Computed values

G0W0+BSE run on cesium lithium iodide CsLiI2 [#129], uniaxial [001] strain of +3% finished: refractive index n at 589 nm with electron-hole interaction = 1.861
HSE06+BSE run on hafnium lead oxide HfPbO4 [#65], using the HfSnO4 cell parameters finished: refractive index n at 589 nm with electron-hole interaction = 2.219
HSE06+BSE run on zinc hafnium oxide Zn2HfO4 [#12], (010) in-plane biaxial strain of +1%, no out-of-plane cell relaxation finished: refractive index n at 589 nm with electron-hole interaction = 2.055
G0W0+BSE run on BaSiN2 [I-42d], +2.4% biaxial strain in the (110) plane finished: refractive index n at 589 nm with electron-hole interaction = 2.543
G0W0+BSE run on potassium ruthenium aluminum hydride KRuAlH6 [#149] finished: refractive index n at 589 nm with electron-hole interaction = 2.119
HSE06+BSE run on Al2Li2S3Se [#5] finished: refractive index n at 589 nm with electron-hole interaction = 2.371
HSE06+BSE run on sodium oxide [#62] finished: refractive index n at 589 nm with electron-hole interaction = 2.097
HSE06+BSE run on calcium chloride [#225] finished: refractive index n at 589 nm with electron-hole interaction = 1.951; vs observed: CaCl2 (hydrophilite, Pnnm): refractive index 1.605 (at 589 nm)
HSE06+BSE run on cadmium rhodium oxide CdRh2O4 [#227], using the ZnRh2O4 cell parameters finished: refractive index n at 589 nm with electron-hole interaction = 2.684
HSE06+BSE run on magnesium mercury sulfide MgHgS2 [#166], (0001) biaxial strain, ε = +1% finished: refractive index n at 589 nm with electron-hole interaction = 2.686